Computed values

HfZrO4 (hafnium zirconium oxide) (Pc), H–W complex (H_{i}–W_{Hf}), an ordered alloy by HSE06 → Eb ((W_{Hf}-H_{i})^{•••} formed from W_{Hf}^{••} + H_{i}^{•}, positive means attraction) -0.23 eV, Eb ((W_{Hf}-H_{i})^{••} formed from W_{Hf}^{•} + H_{i}^{•}, positive means attraction) -0.07 eV, Eb ((W_{Hf}-H_{i})^{•} formed from W_{Hf}^{×} + H_{i}^{•}, positive means attraction) 0.15 eV, Eb ((W_{Hf}-H_{i})^{×} formed from W_{Hf}^{•} + H_{i}′, positive means attraction) 0.93 eV, Eb ((W_{Hf}-H_{i})′ formed from W_{Hf}^{×} + H_{i}′, positive means attraction) 0.23 eV, Eb ((W_{Hf}-H_{i})′′ formed from W_{Hf}′ + H_{i}′, positive means attraction) 0.34 eV
TiCoSi (titanium cobalt silicide) (P-62m) by r²SCAN → ωp 1.86 eV, Fermi velocity vF (rms) 2.09 ×10⁵ m/s, resistivity–mean free path product (ρλ) 30.8 ×10⁻¹⁶ Ω m², ωp,min 1.68 eV, largest principal plasma frequency 2.18 eV, resistivity scaling figure of merit ρλ for the best axis 23.0 ×10⁻¹⁶ Ω m²